First-principles data

formula, space group, case, method, remark, result
hexagonal La₂O₃, #164, Oᵢ center, DFT-HSE06, the host may rearrange around O_i(+2), metastable (2+/+) double donor level above the valence band 1.11 eV; metastable (2+/+) double donor level below the conduction band 4.19 eV
Cd₂PbSe₂Te, #156, -, DFT-PBEsol, -, V/N 32.9 Å³/atom
MgSnSi₂O₆, #15, -, DFT-r2SCAN, -, electron effective mass at 15° from the c axis 0.71 mₑ; conduction-band effective mass along b 1.2 mₑ; electron effective mass m* along a direction tilted 15° from the reciprocal axis a* 3.0 mₑ
Sr₂Ca₂AsBiO, #107, +3% biaxial strain in the (110) plane, DFT-r2SCAN, -, V/N 28.2 Å³/atom
Ni₂CrS₄, #8, "double counting: fixed, bands: pbesol, kelvin: 600", PBEsol+DMFT at 600 K with a fixed double counting, -, "magnetic-ion character at the poorer band edge in DMFT, set to 0 if gapless or if a wide band determines the gap 0.00 %"
Ag₂AuF, #123, -, DFT-HSE06, -, calculated band gap including spin-orbit coupling 0.00 eV
Mg₂CuAlSe₄, #121, -3% biaxial strain in the (100) plane, DFT-PBEsol, -, lowest zone-center optical phonon frequency (negative if imaginary) 55.56 cm^-1
Rb₂GeSi₃O₉, #176, valence-band holes, r2SCAN+SOC, -, thermopower S with 1e+18 carriers/cm³ at 300 K 699 uV/K; thermopower S with 1e+19 carriers/cm³ at 300 K 501 uV/K; thermopower S with 1e+20 carriers/cm³ at 300 K 304 uV/K; thermopower S with 1e+21 carriers/cm³ at 300 K 122 uV/K
Hf₃Ir₂AuAl₃, #189, -, DFT-r2SCAN, -, unscreened Drude ħω_p 3.40 eV; smallest principal Drude plasma energy ħω_p 0.70 eV; lowest plasmon energy ħω_pl 17.42 eV; opaque-surface solar absorptance α_sol 44 %; visible light transmittance of a 10 nm film 21 %; width of the hyperbolic frequency range 0.60 eV
CaCd₂Zn₂Te₅, #160, -, DFT-HSE06, -, lowest zone-center optical phonon frequency (negative if imaginary) 13.91 cm^-1
KPtSn₃, #107, -, DFT-r2SCAN, -, width of the hyperbolic frequency range 0.00 eV; average imaginary part of the interband relative permittivity (800–2500 nm) 34
Fe₂Si, #189, -, WC, -, magnetic moment per atom 1.27 μ_B/atom
BaCa₂Mg₉, #12, -, DFT-HSE06, -, density of states N(E) averaged over approximately E_F ± 0.4 eV 0.521 states/eV per atom
Sr₂MoO₅, #1, CB electrons, r2SCAN+SOC, -, thermopower S with 1e+18 carriers/cm³ at 300 K -712 uV/K; thermopower S with 1e+19 carriers/cm³ at 300 K -513 uV/K; thermopower S with 1e+20 carriers/cm³ at 300 K -316 uV/K; thermopower S with 1e+21 carriers/cm³ at 300 K -130 uV/K
Ba4SrBr10, I4/m, -, r2SCAN+rVV10, -, average Ba Bader charge 1.58 e; average Sr Bader charge 1.63 e; average Br Bader charge -0.80 e
Ba₃SrPo₄, #65, -, r2SCAN+rVV10, -, hull distance 8 meV/atom; E_coh 4.13 eV atom⁻¹; density ρ 6.28 g/cm3; formation energy E_f calculated with spin–orbit coupling (SOC) -1.729 eV atom⁻¹